First-principles data

CN7Ti8 (Fm-3m), dilute Cu dopant; r²SCAN (remark: it replaces Ti); ΔH_sol at saturation 2.35 eV; solute relaxation volume 0.5 Å³ per solute atom
alpha-tungsten disilicide, dilute P dopant; r²SCAN (remark: it replaces Si); ΔH_sol at saturation 0.68 eV; solute relaxation volume -0.5 Å³ per solute atom
Ni2B (I4/mcm), dilute Si solute; r²SCAN (remark: it replaces B); ΔH_sol at saturation 0.67 eV; solute relaxation volume 7.5 Å³ per solute atom
barium nickel germanide BaNi2Ge2 (Pnma), dilute Si dopant; r²SCAN (remark: it replaces Ge); ΔH_sol at saturation 0.25 eV; solute relaxation volume -1.1 Å³ per solute atom
ZrTi7N8 (Fm-3m), dilute B solute on N's site; r²SCAN; ΔH_sol at saturation 0.61 eV; solute relaxation volume 3.1 Å³ per solute atom
211 MAX phase vanadium aluminum carbide, dilute Ir dopant; r²SCAN (remark: it replaces Al); ΔH_sol at saturation 0.86 eV; solute relaxation volume 0.0 Å³ per solute atom
vanadium nitride V8N (P42/mnm), dilute O substituting for N (O_N); r²SCAN; ΔH_sol at saturation 0.02 eV; solute relaxation volume -0.2 Å³ per solute atom